Calculations on TiV₂Co (space group Immm, orthorhombic) with DFT-r2SCAN yield a conventional cell volume of 106.1 Å³, a number of formula units Z of 2 and a volume per atom of 13.26 Å³.

With DFT (LDA), we obtain for Y2SH4 (space group R-3m) a conventional cell volume (hexagonal axes) of 235.1 Å³ and a number of atoms in the cell of 21.

Calculations on LaZrRh (space group P4/nmm) with DFT-r2SCAN yield a conventional cell volume (6 atoms) of 148.3 Å³.

With PET-OMat-S (machine-learned potential), we obtain for EuSnN2 (space group P3m1) a conventional cell volume (Z = 1) of 73.89 Å³.

With r²SCAN+U+rVV10, we obtain for monoclinic MnC₂O₄·2H₂O a conventional cell volume of 485.2 Å³ and a number of formula units Z of 4.

With DFT-r2SCAN, we obtain for RuRhGaGe2 (space group P-4c2) a conventional cell volume (Z = 4) of 305.4 Å³.

Calculations on ordered Zr₀.₇₅Ti₀.₂₅Pd₃ (space group P-3m1, trigonal) with SevenNet-0 (machine-learned potential) yield a conventional cell volume (16 atoms) of 259.4 Å³.

With DFT-r2SCAN, we obtain for RuRh₂Pt (space group I4/mmm, tetragonal) a conventional cell volume (Z = 2) of 112.2 Å³ and a volume per atom of 14.02 Å³.

Calculations on Mn₂Ni₃AlS₈ (space group R-3m, rhombohedral) with DFT-HSE06 yield a conventional cell volume (hexagonal axes) of 740.8 Å³ and a number of formula units Z of 3.

With DFT-PBEsol, we obtain for ZrTi₂NbN₄ (space group Cmmm, orthorhombic) a conventional cell volume (Z = 2) of 164.5 Å³ and a volume per atom of 10.28 Å³.

Calculations on Li2CoS2 (space group I212121) with DFT-PBEsol yield a conventional cell volume (Z = 4) of 318.4 Å³ and a volume per atom of 15.92 Å³.

With MACE-MPA-0 (machine-learned potential), we obtain for In4Bi (space group P-3m1) a conventional cell volume (Z = 1) of 144.2 Å³.

Calculations on Cr₂FeIr₉ (space group P4/mmm, tetragonal) with DFT-r2SCAN yield a conventional cell volume (12 atoms) of 165.2 Å³.

With MS0, we obtain for Sr₂CdP₂ (space group Cmc2₁, orthorhombic) a conventional cell volume (20 atoms) of 546.1 Å³.

Calculations on WC-type hafnium mononitride with SevenNet-0 (machine-learned potential) yield a conventional cell volume (2 atoms) of 23.97 Å³.

Calculations on ordered Sr₀.₅Ca₀.₅CuSe₂ (space group P4/mmm, tetragonal) with SevenNet-l3i5 (machine-learned potential) yield a conventional cell volume of 185.4 Å³, a number of atoms in the cell of 8 and a volume per atom of 23.18 Å³.